DFT results

compound  symmetry  theory  n-type zT_max at 900 K with κ_lat extrapolated from 300 K
Bi3Mo2AsO12  P1  derived from AMSET without the carriers' screening of phonons (r2SCAN's bands fitted to HSE06's, with spin-orbit coupling), and from the phonons' Boltzmann equation (r2SCAN)  0.178